1. Ti3Co2Cu2Al (space group Pmm2): r2SCAN meta-GGA (remark: another spin order may be lower) total magnetic moment per formula unit 1.00 μB